Calculations on tetragonal MgZnCdSnSe4 (I-4) with LDA yield a lowest optical-branch frequency at the BZ center (negative for an imaginary mode) of 33.72 cm⁻¹.
Calculations on pyromorphite (lead chloride phosphate) with RPBE (remark: of the electrons alone, at long wavelengths) yield a refraction index of 2.01 and an optical anisotropy Δn of 0.0167. In the lab, Pb5(PO4)3Cl (P63/m) shows a refractive index of 2.058 (pyromorphite, at 589 nm) and a size of the birefringence of 0.012 (pyromorphite, at 589 nm).
With HSE06 + SOC, we obtain for conduction electrons in rhombohedral platinum disulphide (PtS2) (R-3m) a peak relaxation-time-normalized power factor at 300 K of 38 ×10¹⁰ W/(m K² s), a peak relaxation-time-normalized power factor at 600 K of 100 ×10¹⁰ W/(m K² s) and a peak relaxation-time-normalized power factor at 900 K of 140 ×10¹⁰ W/(m K² s).
With r2SCAN, we obtain for Ti2Pd2AlSb (I-42d) an EFG Vzz (Ti) of -2.11 ×10²¹ V/m², an asymmetry parameter of the electric field gradient at Ti of 0.94, a modulus of the titanium nuclear quadrupole coupling e²Qq/h of 12.6 MHz, a highest Ti NQR frequency of 2.44 MHz, an EFG Vzz (Al) of -0.24 ×10²¹ V/m² and an asymmetry parameter of the electric field gradient at Al of 0.00.